Computed values

[r2SCAN+rVV10] Sr2HfS4 (Pbam): vib. entropy (50 K) = 25.2 J/(mol K), vib. entropy (100 K) = 75.6 J/(mol K), vib. entropy (200 K) = 164.5 J/(mol K), vib. entropy (298 K) = 226.8 J/(mol K), vib. entropy (600 K) = 343.7 J/(mol K), vib. entropy (1000 K) = 431.9 J/(mol K)